{"compound": "ScTiAg", "space_group": "Cmcm", "method": "r2SCAN", "ρ × λ (worst axis) [×10⁻¹⁶ Ω m²]": 31.0}
{"compound": "Sc4GeTeSe2", "space_group": "P2/m", "method": "r2SCAN", "ρ × λ (worst axis) [×10⁻¹⁶ Ω m²]": 33.0}
{"compound": "Ba2Am(BO3)2", "space_group": "C2/m", "method": "r2SCAN", "ρ × λ (worst axis) [×10⁻¹⁶ Ω m²]": 699, "charge-current spin polarization Pj [%]": 99}
{"compound": "Fe5SiB2", "space_group": "I4/mcm", "method": "r2SCAN", "ρ × λ (worst axis) [×10⁻¹⁶ Ω m²]": 14.0, "charge-current spin polarization Pj [%]": 43}
{"compound": "YbZn2", "space_group": "Imma", "method": "r2SCAN", "ρ × λ (worst axis) [×10⁻¹⁶ Ω m²]": 16.3}
{"compound": "LaRuGa", "space_group": "C2/m", "method": "r2SCAN", "ρ × λ (worst axis) [×10⁻¹⁶ Ω m²]": 31.7}
{"compound": "La2Cu4Ga3Sn", "space_group": "P-4m2", "method": "r2SCAN", "ρ × λ (worst axis) [×10⁻¹⁶ Ω m²]": 22.1}
{"compound": "Ni2PdPt", "space_group": "Pmmm", "method": "r2SCAN", "ρ × λ (worst axis) [×10⁻¹⁶ Ω m²]": 7.18, "charge-current spin polarization Pj [%]": 21}
{"compound": "La2YScO", "space_group": "P4/mmm", "method": "r²SCAN+rVV10", "ρ × λ (worst axis) [×10⁻¹⁶ Ω m²]": 16.9}
{"compound": "La2Rh2In", "space_group": "P4/mbm", "method": "r2SCAN", "ρ × λ (worst axis) [×10⁻¹⁶ Ω m²]": 32.1}
{"compound": "RbNa6Hg4", "space_group": "P-6m2", "method": "r2SCAN", "ρ × λ (worst axis) [×10⁻¹⁶ Ω m²]": 41.7}
{"compound": "MoNi4Ru", "space_group": "Cmcm", "method": "r2SCAN", "ρ × λ (worst axis) [×10⁻¹⁶ Ω m²]": 18.8, "charge-current spin polarization Pj [%]": -7}
{"compound": "La4CoGe", "space_group": "C2/c", "method": "r2SCAN", "ρ × λ (worst axis) [×10⁻¹⁶ Ω m²]": 46.1, "charge-current spin polarization Pj [%]": 33}
{"compound": "Sc2CoAs", "space_group": "P21/m", "method": "r2SCAN", "ρ × λ (worst axis) [×10⁻¹⁶ Ω m²]": 313}
{"compound": "SrNiIrB2", "space_group": "I-4m2", "method": "r2SCAN", "ρ × λ (worst axis) [×10⁻¹⁶ Ω m²]": 22.0}
{"compound": "LaRh2SbP", "space_group": "P4/nmm", "method": "r2SCAN", "ρ × λ (worst axis) [×10⁻¹⁶ Ω m²]": 46.6}